Crystal, Space group, Method, Result
Ga7P2As3Sb2, R3m, GFN1-xTB (tight binding), "unit cell volume (hexagonal axes, 42 atoms) 1046 Å³"
Ag2Sn3, P-3m1, vdW-DF2, unit cell volume (Z = 1) 145.6 Å³
Mg2ZnPb3Se3Te3, P31m, GGA-PBEsol, unit cell volume 360.8 Å³; number of atoms in the cell 12
Zr4Zn2InGa, Cmmm, MACE-MPA-0 (machine-learned potential), volume of the unit cell (16 atoms) 312.4 Å³
Be2GeTe4, I-4, r2SCAN+rVV10, volume of the conventional unit cell (14 atoms) 370.4 Å³
iridium(VI) oxide, R-3c, GGA-PBEsol, volume of the conventional unit cell (hexagonal axes) 253.9 Å³; number of formula units Z 6
ordered Ge0.75Sn0.25, P-6m2, MACE-MPA-0 (machine-learned potential), volume of the conventional unit cell (8 atoms) 209.3 Å³; volume per atom 26.17 Å³
CoRuAu2, I-4m2, GGA-PBEsol, cell volume 117.1 Å³; number of atoms in the cell 8; volume per atom 14.64 Å³
Y2Mo2Ge2C, C2/m, GGA-PBEsol, cell volume 246.9 Å³; number of atoms in the cell 14
In2MoO6, P42/mnm, r2SCAN+U, cell volume (18 atoms) 221.4 Å³
Ca3Mn2N4, C2/m, r²SCAN, unit-cell volume 254.5 Å³; number of formula units Z 2
MnSi2B2O8, P-3, r2SCAN+U, unit cell volume (Z = 1) 130.0 Å³